With r²SCAN+rVV10, we obtain for Ga3AlNa4O8 (space group No. 1) a computed minimum direct energy gap of 3.825 eV.

Calculations on tetragonal ZnSnAs2 (100) on top of monoclinic HfSe3 (101) with r²SCAN+rVV10 yield a work of separation per unit area of 0.72 J/m², a shortest film–substrate distance of 2.40 Å and an interface dipole potential of -0.33 eV.

With r2SCAN, we obtain for AlFeTa (space group No. 74) a bulk resistivity times mean free path along the axis where the product is largest of 36.2 ×10⁻¹⁶ Ω m².

With PBEsol, we obtain for PdB3 (space group No. 187) a volume per atom of 8.5 Å³/atom.